Simulation summary

- LaGa$_6$Al (space group P4/mmm): r2SCAN unit-cell volume 159.8 Å³, number of atoms in the cell 8, volume per atom 19.97 Å³
- AlBAs$_2$ (space group P3m1): PBEsol volume of the conventional unit cell (Z = 3) 217.0 Å³, volume per atom 18.08 Å³
- MgTa$_2$N$_4$ (space group P4$_1$22): HSEsol unit cell volume (28 atoms) 325.9 Å³
- WN (tungsten mononitride) (space group Pnma): r2SCAN volume of the unit cell (8 atoms) 81.81 Å³
- CsGeSb (space group P3m1): MS2 cell volume (3 atoms) 107.2 Å³
- TaVS5 (space group P2/m): PBEsol volume of the conventional unit cell 274.7 Å³, number of atoms in the cell 14, volume per atom 19.62 Å³
- W$_2$NiB$_2$ (space group Immm): r2SCAN cell volume V (10 atoms) 102.3 Å³
- MnTiSe4 (space group P-3m1): r2SCAN unit cell volume (6 atoms) 137.2 Å³
- GeHf$_2$C$_2$Sn (space group P3m1): PBE unit cell volume 113.1 Å³, number of formula units Z 1, volume per atom 18.85 Å³
- Ir$_2$Sn$_3$ (space group C2/c): r2SCAN unit cell volume 435.2 Å³, number of atoms in the cell 20
- SrRu$_2$O$_6$ (space group P$\bar{3}$1m): HSE06 cell volume V 123.2 Å³, number of formula units Z 1, volume per atom 13.69 Å³
- W$_2$MoGeSi$_5$ (space group Cm): PET-OMAD-S (machine-learned potential) volume of the unit cell 244.7 Å³, number of atoms in the cell 18
- Al$_2$Se$_2$ClBr (space group Cm): BLYP+D3 unit cell volume 343.0 Å³, number of atoms in the cell 12, volume per atom 28.58 Å³
- Ba2AlSi3 (space group R32): r2SCAN volume of the conventional unit cell (hexagonal axes, 36 atoms) 959.8 Å³
- ordered PtSi$_{0.5}$Ge$_{1.5}$ (space group Cm): PBEsol conventional cell volume (12 atoms) 233.7 Å³
- AgY$_4$Ga$_3$ (space group P4/mmm): PET-OMat-S (machine-learned potential) unit cell volume (Z = 1) 186.5 Å³, volume per atom 23.31 Å³
- In$_5$Ga$_2$As$_3$P$_4$ (space group R3m): PET-MAD-S 1.6 (machine-learned potential) volume of the conventional unit cell (hexagonal axes) 1062 Å³, number of atoms in the cell 42, volume per atom 25.28 Å³
- Zr3TiN (space group Pm-3m): r2SCAN+D3(BJ) conventional cell volume (5 atoms) 89.65 Å³
- ScBN$_2$ (space group P3m1): PET-MAD-S 1.6 (machine-learned potential) cell volume 41.37 Å³, number of formula units Z 1, volume per atom 10.34 Å³
- K2SiBrI5 (space group I4mm): r2SCAN cell volume (Z = 2) 696.0 Å³, volume per atom 38.66 Å³
- CrTaO$_4$ (chromium(III) tantalate) (space group Cmcm): SevenNet-0 (machine-learned potential) unit cell volume (24 atoms) 318.6 Å³, volume per atom 13.28 Å³
- Sr3Fe2SnS9 (space group P-3m1): PBEsol unit cell volume 310.8 Å³, number of atoms in the cell 15
- HfNbCN (space group R3m): PBEsol volume of the unit cell (hexagonal axes, 12 atoms) 135.4 Å³, volume per atom 11.29 Å³
- trigonal dilithium hexafluorozirconate: WC conventional cell volume 100.6 Å³, number of formula units Z 1
- Sr$_2$AlBiO$_6$ (space group Fm$\bar{3}$m): r2SCAN volume of the conventional unit cell (40 atoms) 505.6 Å³
- cubic Laves phase EuPd$_2$: r2SCAN unit cell volume 467.8 Å³, number of formula units Z 8
- Ta$_3$Zn (space group Pm$\bar{3}$n): SevenNet-0 (machine-learned potential) cell volume V 138.0 Å³, number of formula units Z 2
- Ir2PdCd3 (space group Cmmm): PBEsol cell volume (12 atoms) 194.7 Å³, volume per atom 16.22 Å³
- AgInTe2 (space group P21): PBEsol unit cell volume (Z = 4) 530.4 Å³, volume per atom 33.15 Å³
- Sb$_2$O$_5$ (antimonic oxide) (space group C2/c): rev-vdW-DF2 cell volume (Z = 4) 331.2 Å³, volume per atom 11.83 Å³
- LiFe$_2$B$_2$ (space group I4/mmm): r2SCAN unit-cell volume 96.40 Å³, number of atoms in the cell 10
- Li$_2$RhGe$_2$ (space group R$\bar{3}$m): r2SCAN unit-cell volume (hexagonal axes, 15 atoms) 204.8 Å³, volume per atom 13.65 Å³